When VWAuPt (Pmmm) is calculated with PET-OMat-S (machine-learned potential), the unit cell volume is 61.72 Å³ and the number of formula units Z is 1.

When Si7C4Ge3 (R3m) is calculated with rev-vdW-DF2, the unit cell volume (hexagonal axes, 42 atoms) is 603.8 Å³ and the volume per atom is 14.38 Å³.

We ran DFT-r2SCAN on W3C2 (R-3c) and found that its cell volume V (hexagonal axes) is 351.0 Å³, its number of atoms in the cell is 30 and its volume per atom is 11.70 Å³.

When ScGa<sub>3</sub> (Fm-3m, #225) is calculated with DFT-r2SCAN, the unit-cell volume (Z = 4) is 291.3 Å³.

We ran rev-vdW-DF2 on H<sub>3</sub>PO<sub>4</sub> (Cm, #8) and found that its volume of the unit cell is 146.5 Å³ and its number of formula units Z is 2.

We ran r²SCANh on Ca<sub>6</sub>La<sub>6</sub>ScGa<sub>12</sub>Hf<sub>6</sub>SbO<sub>48</sub> (R-3, #148) and found that its cell volume V (hexagonal axes, 240 atoms) is 3142 Å³.

When AuPd<sub>2</sub>InSn<sub>2</sub> (P-3m1, #164) is calculated with DFT-PBEsol, the cell volume (6 atoms) is 116.2 Å³ and the volume per atom is 19.37 Å³.

When NaCaCu<sub>2</sub>H<sub>6</sub> (P4/mmm, #123) is calculated with DFT-r2SCAN, the cell volume is 88.30 Å³, the number of formula units Z is 1 and the volume per atom is 8.830 Å³.

When AgAuGa2O4 (C2) is calculated with rev-vdW-DF2, the unit cell volume is 250.7 Å³ and the number of formula units Z is 2.

When Ga<sub>5</sub>C<sub>3</sub>N (P6<sub>3</sub>mc, #186) is calculated with DFT-r2SCAN, the unit cell volume is 219.2 Å³ and the number of atoms in the cell is 18.

When Ge<sub>5</sub>Si<sub>2</sub>C (P3m1, #156) is calculated with DFT-PBEsol, the cell volume V (8 atoms) is 155.3 Å³ and the volume per atom is 19.41 Å³.

We ran PET-OMat-S (machine-learned potential) on delafossite CuAlO<sub>2</sub> (R-3m, #166) and found that its conventional cell volume (hexagonal axes, Z = 3) is 122.4 Å³ and its volume per atom is 10.20 Å³.

We ran DFT-PBEsol on Ta<sub>2</sub>MoSi<sub>6</sub> (I4/mmm, #139) and found that its cell volume is 252.5 Å³ and its number of atoms in the cell is 18.

We ran r²SCAN+rVV10 on Ti3Pd4Si4 (Immm) and found that its unit-cell volume is 327.0 Å³, its number of formula units Z is 2 and its volume per atom is 14.86 Å³.

We ran DFT-r2SCAN on Ca<sub>3</sub>SeC<sub>3</sub> (Cmmm, #65) and found that its cell volume (14 atoms) is 294.5 Å³.

When cubic perovskite CsPbI<sub>3</sub> is calculated with MACE-MPA-0 (machine-learned potential), the unit cell volume (Z = 1) is 263.4 Å³.

We ran r²SCAN+rVV10 on Al<sub>2</sub>OTe<sub>2</sub> (P-3m1, #164) and found that its unit cell volume (5 atoms) is 136.0 Å³.

When ZrTaHf<sub>6</sub> (Amm2, #38) is calculated with optB86b-vdW, the unit cell volume (16 atoms) is 343.3 Å³.

We ran rev-vdW-DF2 on gamma-InSe (R3m, #160) and found that its volume of the unit cell (hexagonal axes) is 358.7 Å³ and its number of formula units Z is 6.

When Ti<sub>6</sub>Ga<sub>2</sub>N (Fm-3m, #225) is calculated with DFT-r2SCAN, the cell volume (Z = 4) is 533.1 Å³.

When BiAuBr6 (P-1) is calculated with r²SCAN+rVV10, the conventional cell volume is 494.4 Å³ and the number of formula units Z is 2.

We ran MS1 on Mg<sub>3</sub>STe<sub>2</sub> (Imm2, #44) and found that its conventional cell volume is 358.9 Å³ and its number of formula units Z is 2.

When ordered SnS<sub>1.5</sub>Te<sub>0.5</sub> (P-3m1, #164) is calculated with r²SCAN+D3(BJ), the unit-cell volume (12 atoms) is 308.3 Å³ and the volume per atom is 25.69 Å³.

We ran DFT-HSE06 on Sr<sub>2</sub>GaTaO<sub>6</sub> (I4/m, #87) and found that its cell volume V (Z = 2) is 244.8 Å³.

When Ba<sub>2</sub>TlPCl<sub>2</sub> (P-6m2, #187) is calculated with DFT-r2SCAN, the unit cell volume is 209.1 Å³ and the number of formula units Z is 1.

We ran DFT-r2SCAN on Si4O7S2 (C2) and found that its unit cell volume (Z = 2) is 428.5 Å³.

When Hf<sub>2</sub>TaC<sub>3</sub> (P-3m1, #164) is calculated with DFT-PBEsol, the unit-cell volume (6 atoms) is 70.46 Å³.

When BaAs<sub>2</sub> (C2/c, #15) is calculated with DFT-r2SCAN, the unit cell volume is 348.5 Å³ and the number of atoms in the cell is 12.

When Na3AgO2 (R-3c) is calculated with PBEsol+U, the volume of the conventional unit cell (hexagonal axes, 36 atoms) is 567.7 Å³ and the volume per atom is 15.77 Å³.

We ran PET-OMat-S (machine-learned potential) on Al<sub>5</sub>Ag (Pmma, #51) and found that its conventional cell volume is 204.2 Å³ and its number of atoms in the cell is 12.

When Sr<sub>3</sub>SnS<sub>4</sub> (Pmm2, #25) is calculated with r²SCAN+rVV10, the unit cell volume (8 atoms) is 214.0 Å³.

When tetragonal TlS (I4/mcm) is calculated with SevenNet-l3i5 (machine-learned potential), the unit cell volume (16 atoms) is 444.5 Å³ and the volume per atom is 27.78 Å³.